compound, symmetry, theory, result
TaAs (tantalum monoarsenide), #216, MACE-MPA-0 (machine-learned potential), cell volume 196.5 Å³; number of formula units Z 4; volume per atom 24.56 Å³
TiIrCu4, #216, mBEEF, cell volume 293.4 Å³; number of formula units Z 4
LuO2, #12, HSE, cell volume 146.5 Å³; number of atoms in the cell 12; volume per atom 12.20 Å³
TaCu2, #194, HSE, cell volume 83.98 Å³; number of atoms in the cell 6
wurtzite aluminium antimonide, #186, r²SCAN, cell volume 118.2 Å³; number of formula units Z 2
TlHgInCl4, #12, r2SCAN+rVV10, cell volume (28 atoms) 1045 Å³
Cs3Mo5S10Br3, #31, r2SCAN+rVV10, cell volume 1150 Å³; number of atoms in the cell 42
Sc2V2O7, Fd-3m, r²SCAN, cell volume 909.0 Å³; number of formula units Z 8; volume per atom 10.33 Å³
half-Heusler ZrRhBi, -, r2SCAN+rVV10, cell volume (Z = 4) 260.2 Å³
LaSc3, #187, vdW-DF2, cell volume (4 atoms) 114.7 Å³
Cr3NbTi2N6, P3m1, PET-OMat-S (machine-learned potential), cell volume 113.0 Å³; number of atoms in the cell 12
bcc cobalt metal, -, AM05, cell volume 21.03 Å³; number of atoms in the cell 2
CrRh3Zn2, #123, MACE-MPA-0 (machine-learned potential), cell volume 82.70 Å³; number of formula units Z 1; volume per atom 13.78 Å³
Nb2Pd, Fmmm, MACE-MPA-0 (machine-learned potential), cell volume 203.6 Å³; number of formula units Z 4
Ni2Ga2O5, #12, r2SCAN+U, cell volume 358.9 Å³; number of atoms in the cell 36
Ba5CaP3, #157, r²SCAN, cell volume (Z = 1) 437.9 Å³; volume per atom 48.66 Å³
NbMo4Pt2Ru, #115, SOGGA11, cell volume 125.1 Å³; number of atoms in the cell 8
K2ZnO2, #72, r²SCAN, cell volume (Z = 4) 333.8 Å³; volume per atom 16.69 Å³
lithium niobate-type zinc metagermanate, -, MACE-MPA-0 (machine-learned potential), cell volume (hexagonal axes) 298.3 Å³; number of atoms in the cell 30
MgZnSe2, #8, GGA-PBEsol, cell volume 388.4 Å³; number of atoms in the cell 16
Pd2LiAg3H4, #38, GGA-PBE, cell volume 228.8 Å³; number of atoms in the cell 20; volume per atom 11.44 Å³
Pd2S, #194, optPBE-vdW, cell volume 99.12 Å³; number of formula units Z 2
SrPrTeBr3, P4mm, r2SCAN+rVV10, cell volume (6 atoms) 180.9 Å³
CoNi5, #123, MEAM (force field), cell volume 65.68 Å³; number of atoms in the cell 6; volume per atom 10.95 Å³
Ba3(PO4)2, R-3m, r²SCAN, "cell volume (hexagonal axes, 39 atoms) 574.5 Å³; volume per atom 14.73 Å³"
CoNiZn2, #123, r²SCAN, cell volume (Z = 1) 46.92 Å³; volume per atom 11.73 Å³
Cs2CuAsBr6, #123, GGA-PBEsol, cell volume 295.2 Å³; number of atoms in the cell 10
Cs2TiBr6 (caesium titanium bromide), #225, SCAN, cell volume 1241 Å³; number of formula units Z 4
TiZr3SSe7, #156, optB88-vdW, cell volume (12 atoms) 298.1 Å³
Sr2LaNbO6, #123, MACE-MPA-0 (machine-learned potential), cell volume (Z = 1) 165.3 Å³; volume per atom 16.53 Å³
TaNbC2, P-6m2, MACE-MPA-0 (machine-learned potential), cell volume 46.88 Å³; number of formula units Z 1; volume per atom 11.72 Å³
TaVSe5, I4mm, GGA-PBEsol, cell volume (14 atoms) 505.5 Å³